Computed values

r2SCAN+rVV10 with HSE06 band edges predicts that an As vacancy defect in InAsS$_{4}$ (I$\bar{4}$) (remark: further charges may be stable) has a zero phonon line (electron capture at charge 0) of 1.52 eV, a relaxation energy (electron capture at charge 0) of 0.65 eV, a mean phonon energy (electron capture at charge 0) of 31 meV, a lower bound on the Huang Rhys factor (electron capture at charge 0) of 21.3, a classical barrier to nonradiative capture (electron capture at charge 0) of 0.30 eV and an emission peak if radiative (electron capture at charge 0) of 0.88 eV.

r²SCAN predicts that Hf4Ni7Ge6 (Im-3m) has a field gradient Vzz (Hf) of 28.0 ×10²¹ V/m², a field gradient's asymmetry (Hf) of 0.00, a quadrupole coupling size (Hf) of 2282 MHz, a highest NQR line (Hf) of 489 MHz, a field gradient Vzz (Ge) of 7.30 ×10²¹ V/m² and a field gradient's asymmetry (Ge) of 0.00.

GGA-PBEsol gives ZnAg$_{2}$Au (P4/mmm) (on the lattice of AuCu2Zn) (remark: without LO-TO splitting) a highest zone-center phonon of 270 cm-1.

r²SCAN predicts that Na3TbEr2S6 (C2/m) (remark: 4f levels left out) has an energy above hull of 0.0 meV/atom and a density of 4.67 g/cm³.

r²SCAN predicts that C14 Laves phase ThMn2 (P63/mmc) has a states at the Fermi level of 0.90 per eV per atom.

GGA-PBEsol predicts that CoPtSi (P63/mmc) has a volume of 12.2 Å³/atom.

r2SCAN with spin–orbit coupling gives conduction-band electrons in MoNa$_{3}$O$_{3}$N (Pmn2$_{1}$) a Seebeck coefficient at 900 K (doping 1e+18 per cm³) of -825 μV/K, a Seebeck coefficient at 900 K (doping 1e+19 per cm³) of -626 μV/K, a Seebeck coefficient at 900 K (doping 1e+20 per cm³) of -428 μV/K and a Seebeck coefficient at 900 K (doping 1e+21 per cm³) of -231 μV/K.

r²SCAN predicts that BaLaAuSi3 (Fmmm) has an elastic constant (C11) of 166 GPa, an elastic constant (C12) of 41.6 GPa, an elastic constant (C13) of 45.9 GPa, an elastic constant (C22) of 109 GPa, an elastic constant (C23) of 43.3 GPa and an elastic constant (C33) of 156 GPa.